Computed values

Y2MgSe4 (Fd-3m) by derived from AMSET without the carriers' screening of phonons (r2SCAN's bands fitted to HSE06's, with spin-orbit coupling), and from the phonons' Boltzmann equation (r2SCAN) -> figure of merit zT at 600 K and optimal electron doping, with κl scaled from its 300 K value 0.053